DFT results

[r2SCAN] Ba2SrCu3O6 [C2/m, #12], biaxial ε∥ = +0.8%, (100) plane: longest distance from O to its first shell of neighbours = 1.989 Å, strain normal to the (100) plane = -0.588 %
[r2SCAN] ScTi4Se8 [C2, #5]: share of the positive part of the expansion at 300 K that modes with a negative Grüneisen parameter cancel, by r2SCAN = 13 %, mean linear thermal expansion at 300 K in the full quasi-harmonic approximation by r2SCAN = 9.0 10⁻⁶/K
[r2SCAN] RaLaAlO4 [P212121]: formation energy = -3.4 eV per atom
[r2SCAN] Nb2Ru [P-3m1, #164], (10-10) surface plane, terminated by NbRu over 2 Nb: work function = 3.9 eV
[r2SCAN] La2NiIr3Sn4 [P-4m2], 119Sn Mössbauer spectrum: mean isomer shift against CaSnO3 or SnO2 = 1.57 mm/s
[r2SCAN] Ce5PuN6 [C2/m]: sizes of spin moments (with spin-orbit coupling, Ce) = 0.53 μB, sizes of spin moments (with spin-orbit coupling, Pu) = 3.95 μB
[r2SCAN] TiRhNi2 [I4/mmm, #139], pressurized to 4.5 GPa: volume = 12 Å³ per atom
[SevenNet-l3i5 (machine-learned potential)] Ir5Rh3 [P4/mmm, #123]: lowest optical phonon at the zone centre (negative if imaginary) = 52.48 cm⁻¹